Formula & Symmetry & System & Theory & Result \\
\hline
CrB-type nickel monoboride & - & +3% [010]/[100] shear strain & DFT (r2SCAN) & density of states N(E) averaged over approximately E_F ± 0.2 eV 0.270 states/eV per atom; Fermi-surface average of v_F 4.821 10⁵ m/s; total energy per atom referenced to zero strain 3.050 meV per atom; shear stress τ 4.127 GPa \\
ZnLa2C2 & I4/mmm & on the lattice of MgLa2C2 & DFT (PBEsol) & density of states N(E) averaged over approximately E_F ± 0.2 eV 0.684 states/eV per atom \\
TaPd & P4/nmm & - & LAK & density of states N(E) averaged over approximately E_F ± 0.2 eV 0.442 states/eV per atom; Fermi-surface average of v_F 5.143 10⁵ m/s \\
Mo2Co5Ir & Amm2 & - & MS-PBEl & density of states N(E) averaged over approximately E_F ± 0.2 eV 0.601 states/eV per atom; spin polarisation of the electronic states near the Fermi level 20.46 %; max. atomic spin moment m_s 1.082 μ_B \\